Task: estimate the PET-MAD-S 1.6 (machine-learned potential) result for Nb2W3Mo4 (P-3m1).
Answer: cell volume (9 atoms) 146.2 Å³ and volume per atom 16.25 Å³

Q: What does OFR2 give for ZnCd5S2SeTe3 (Cm)?
A: The cell volume (24 atoms) is 692.2 Å³.

Q: What does HSE06 hybrid DFT give for La4GeAsTe2 (P2/m)?
A: The cell volume (Z = 1) is 256.3 Å³.

Task: estimate the DFT (PBEsol) result for YScFe4 (F-43m).
Answer: cell volume 340.7 Å³ and number of atoms in the cell 24

Q: What does r2SCAN meta-GGA give for CuAuGe (P63/mmc)?
A: The cell volume (Z = 2) is 102.7 Å³.

Q: What does PET-OMat-S (machine-learned potential) give for NiCu2Zn (P4/mmm)?
A: The cell volume (4 atoms) is 47.67 Å³ and the volume per atom is 11.92 Å³.

Q: What does DFT (PBEsol) give for Ni2Pd2GeSi (P4/mmm)?
A: The cell volume is 169.2 Å³ and the number of formula units Z is 2.

Q: What does r2SCAN meta-GGA give for MgZn (Cmmm)?
A: The cell volume is 139.4 Å³ and the number of atoms in the cell is 8.

Q: What does Stillinger-Weber (force field) give for HgZnTe2 (P63mc)?
A: The cell volume is 247.1 Å³ and the number of formula units Z is 2.

Task: estimate the DFT (PBE) result for Y3GaO6 (R3).
Answer: cell volume (hexagonal axes, Z = 3) 402.9 Å³

Task: estimate the r2SCAN meta-GGA result for EuPdP (P63/mmc).
Answer: cell volume 123.9 Å³, number of formula units Z 2 and volume per atom 20.65 Å³

Task: estimate the r2SCAN meta-GGA result for CaRhFeAs2 (F222).
Answer: cell volume 352.9 Å³, number of formula units Z 4 and volume per atom 17.65 Å³

Task: estimate the PET-OMAD-S (machine-learned potential) result for GeSi3 (P3m1).
Answer: cell volume 82.36 Å³, number of formula units Z 1 and volume per atom 20.59 Å³

Q: What does DFT (PBE) give for AlBiO4 (P63mc)?
A: The cell volume is 316.8 Å³, the number of atoms in the cell is 12 and the volume per atom is 26.40 Å³.

Task: estimate the DFT (PBEsol) result for NbMo3 (Fm-3m).
Answer: cell volume (16 atoms) 252.8 Å³

Task: estimate the PET-OMat-S (machine-learned potential) result for GaSb2BP4 (Pm).
Answer: cell volume 184.4 Å³, number of formula units Z 1 and volume per atom 23.05 Å³